{"formula": "Hf3TaFe4", "sg": "P4/mmm", "xc": "r²SCAN", "unit cell volume [Å³]": 121.3, "number of formula units Z": 1, "volume per atom [Å³]": 15.16}
{"formula": "K2OsSnH6", "sg": "P3m1", "xc": "r²SCAN", "unit cell volume (Z = 1) [Å³]": 244.6}
{"formula": "KB6", "sg": "Pm-3m", "xc": "GGA-PBEsol", "unit cell volume (Z = 1) [Å³]": 74.27}
{"formula": "NiFe8Pt3", "sg": "P2/m", "xc": "PET-OMat-S (machine-learned potential)", "unit cell volume [Å³]": 154.5, "number of atoms in the cell": 12, "volume per atom [Å³]": 12.88}
{"formula": "Ag2SnSb", "sg": "Fm-3m", "xc": "r²SCAN", "unit cell volume (Z = 4) [Å³]": 360.5}
{"formula": "Li7Pb2", "sg": "Cmmm", "xc": "r2SCAN+SOC", "unit cell volume [Å³]": 661.2, "number of atoms in the cell": 36}
{"formula": "Li12Ca6PbSi5S24", "sg": "P222", "xc": "r2SCAN+rVV10", "unit cell volume [Å³]": 935.5, "number of atoms in the cell": 48, "volume per atom [Å³]": 19.49}
{"formula": "FeNiF4", "sg": "Cmmm", "xc": "SevenNet-0 (machine-learned potential)", "unit cell volume [Å³]": 145.8, "number of formula units Z": 2}
{"formula": "Pt4Cu3Al", "sg": "I4/mmm", "xc": "r²SCAN", "unit cell volume (16 atoms) [Å³]": 217.4, "volume per atom [Å³]": 13.59}
{"formula": "NaMnCl4", "sg": "C2/c", "xc": "r2SCAN+rVV10", "unit cell volume [Å³]": 560.6, "number of atoms in the cell": 24}
{"formula": "NbIn31P32", "sg": "P-43m", "xc": "r²SCAN", "unit cell volume (64 atoms) [Å³]": 1645}
{"formula": "Rb2NiSn2O6", "sg": "C2221", "xc": "PBE+U", "unit cell volume (44 atoms) [Å³]": 867.2}
{"formula": "BeCaO2", "sg": "I-42d", "xc": "r²SCAN", "unit cell volume (16 atoms) [Å³]": 162.6, "volume per atom [Å³]": 10.16}
{"formula": "ordered Zn0.375Cd0.625Se0.125Te0.875", "sg": "Pmm2", "xc": "Stillinger-Weber (force field)", "unit cell volume (16 atoms) [Å³]": 495.3}
{"formula": "La2Ni2I", "sg": "P63/mmc", "xc": "r2SCAN+rVV10", "unit cell volume [Å³]": 256.1, "number of atoms in the cell": 10}
{"formula": "Ga4Ge4TeS3", "sg": "Pm", "xc": "r2SCAN+rVV10", "unit cell volume [Å³]": 285.1, "number of formula units Z": 1}
{"formula": "Ir3B2", "sg": "Fdd2", "xc": "MACE-MPA-0 (machine-learned potential)", "unit cell volume (Z = 8) [Å³]": 478.1}
{"formula": "rock salt lead telluride", "xc": "LAK", "unit cell volume (Z = 4) [Å³]": 299.8}
{"formula": "HfMoSi4", "sg": "P4/mmm", "xc": "r²SCAN", "unit cell volume [Å³]": 87.48, "number of formula units Z": 1}
{"formula": "ordered Mg0.5Cd0.5O", "sg": "P-4m2", "xc": "MACE-MPA-0 (machine-learned potential)", "unit cell volume [Å³]": 57.85, "number of atoms in the cell": 4, "volume per atom [Å³]": 14.46}
{"formula": "AuBe12", "sg": "I4/mmm", "xc": "r²SCAN", "unit cell volume [Å³]": 228.3, "number of atoms in the cell": 26}
{"formula": "CdHgSb2As2", "sg": "Pm", "xc": "r²SCAN", "unit cell volume [Å³]": 162.6, "number of formula units Z": 1}
{"formula": "strontium hydride fluoride", "sg": "F-43m", "xc": "r²SCAN", "unit cell volume [Å³]": 196.5, "number of atoms in the cell": 12}
{"formula": "HgMgSe2", "sg": "P3m1", "xc": "PBE+D3", "unit cell volume [Å³]": 110.3, "number of formula units Z": 1}
{"formula": "Fe3Ni5", "sg": "Cmmm", "xc": "EAM (force field)", "unit cell volume (Z = 2) [Å³]": 179.1, "volume per atom [Å³]": 11.20}
{"formula": "TbMoB4", "sg": "Pbam", "xc": "HSE", "unit cell volume [Å³]": 252.2, "number of formula units Z": 4}
{"formula": "CdHgSeTe", "sg": "Pmm2", "xc": "GGA-PBEsol", "unit cell volume [Å³]": 125.4, "number of formula units Z": 1, "volume per atom [Å³]": 31.34}
{"formula": "calcium oxide", "xc": "revPBE+D3(BJ)", "unit cell volume [Å³]": 110.8, "number of formula units Z": 4, "volume per atom [Å³]": 13.85}
{"formula": "Hf2Ti2CN", "sg": "Cmmm", "xc": "r2SCAN+SOC", "unit cell volume (12 atoms) [Å³]": 170.6}
{"formula": "copper(I) phosphate", "sg": "P-3m1", "xc": "rev-vdW-DF2", "unit cell volume (Z = 2) [Å³]": 183.4}
{"formula": "BeCd2ZnS4", "sg": "R3m", "xc": "r²SCAN", "unit cell volume (hexagonal axes) [Å³]": 505.4, "number of atoms in the cell": 24}
{"formula": "FeNi2", "sg": "Cmcm", "xc": "GGA-PBEsol", "unit cell volume [Å³]": 128.0, "number of formula units Z": 4, "volume per atom [Å³]": 10.66}